Computed values

compound	symmetry	method	electron mass within layers [m_e]	electron density of states mass [m_e]	effective density of conduction states at 300 K [per cm³]	distance to the next conduction band [eV]	hole mass [m_e]	hole mass within layers [m_e]
BrClPd	P21/c, no. 14	r²SCAN+rVV10	1.1	5.0	2.8e+20	0.00	1.9	1.7